Bi2Pt (P31m, no. 157) by PBE => density 12.49 g/cm³, energy above competing phases 20 meV/atom, cohesive energy 3.76 eV/atom, states at Fermi level 0.33 per eV per atom [observed: Bi2Pt (pyrite, Pa-3): density = 13.526 g/cm³ (298 K)]
Sr2H3I (P-3m1, no. 164) by r²SCAN => density 4.25 g/cm³, energy above competing phases 2 meV/atom, cohesive energy 2.99 eV/atom
Pd3Gd7 (P6_3mc, no. 186) by r²SCAN => density 8.52 g/cm³, energy above competing phases -22 meV/atom, cohesive energy 4.58 eV/atom, states at Fermi level 0.64 per eV per atom
Ag3AsO4 (I-42m, no. 121) by r2SCAN+rVV10 => density 6.35 g/cm³, energy above competing phases 51 meV/atom, cohesive energy 3.72 eV/atom [observed: Ag3AsO4 (P-43n): density = 6.657 g/cm³]
K2SeS4 (C2/m) by r2SCAN+rVV10 => density 2.71 g/cm³, energy above competing phases 10 meV/atom, cohesive energy 3.11 eV/atom
cubic perovskite OsNaO3 by r²SCAN => density 7.65 g/cm³, energy above competing phases 53 meV/atom, cohesive energy 4.94 eV/atom
Au5Y4Sb3 (Amm2, no. 38) by PBE => density 9.22 g/cm³, energy above competing phases 87 meV/atom, cohesive energy 4.14 eV/atom, states at Fermi level 0.30 per eV per atom
CoBiSr2O6 (P2_1/c, no. 14) by r2SCAN+U => density 6.79 g/cm³
Cd(OH)Cl (P3m1) by r2SCAN+D4 => density 4.60 g/cm³, energy above competing phases 6 meV/atom
IrTi3H3 (Pm-3n, no. 223) by r²SCAN => density 8.11 g/cm³, cohesive energy 4.56 eV/atom, states at Fermi level 0.369 per eV per atom
Sr2Co2O5 (Pnma) by r2SCAN+U => density 5.17 g/cm³, energy above competing phases 1 meV/atom
AlZnCsSe3 (Pm, no. 6) by r²SCAN => density 4.42 g/cm³, cohesive energy 3.34 eV/atom
SrTiP2O8 (C2/c, no. 15) by r²SCAN => density 3.47 g/cm³, energy above competing phases -11 meV/atom, cohesive energy 5.95 eV/atom [observed: density = 3.492 g/cm³ (single crystal, 298 K, X-ray density, single-crystal X-ray diffraction)]
HgCsSbS3 (Cmc2_1, no. 36) by r2SCAN+rVV10 => density 5.24 g/cm³, energy above competing phases 58 meV/atom, cohesive energy 2.88 eV/atom
RbF·H2O (Cmce, no. 64) by r2SCAN+rVV10 => density 3.16 g/cm³, energy above competing phases 29 meV/atom, cohesive energy 3.65 eV/atom
GaCs2F5 (P4/mmm, no. 123) by r²SCAN => density 4.15 g/cm³, energy above competing phases -22 meV/atom, cohesive energy 4.13 eV/atom
Al3Th3Si (Imm2, no. 44) by r²SCAN => density 7.72 g/cm³, energy above competing phases 47 meV/atom, cohesive energy 5.27 eV/atom, states at Fermi level 0.62 per eV per atom
AlBaSiH (P-3m1, no. 164) by r2SCAN+D3 => density 3.81 g/cm³, energy above competing phases 16 meV/atom
alpha-MgLiP by r²SCAN => density 1.91 g/cm³, energy above competing phases 371 meV/atom
La3CO2I3 (P-1, no. 2) by r2SCAN+rVV10 => density 5.64 g/cm³, energy above competing phases 32 meV/atom, cohesive energy 5.79 eV/atom
Li5ON (P6_3/mmc, no. 194) by r²SCAN => density 1.84 g/cm³, energy above competing phases 35 meV/atom, cohesive energy 3.29 eV/atom
Zr3C2 (P-3m1, no. 164) by r²SCAN => density 6.28 g/cm³, energy above competing phases 39 meV/atom, cohesive energy 7.31 eV/atom, states at Fermi level 0.38 per eV per atom
Cd2Pr (P6/mmm, no. 191) by r²SCAN => density 7.81 g/cm³, energy above competing phases -30 meV/atom, states at Fermi level 0.74 per eV per atom
PuLaBa2O6 (P2_1/c, no. 14) by r²SCAN => density 7.19 g/cm³, energy above competing phases -49 meV/atom, cohesive energy 6.13 eV/atom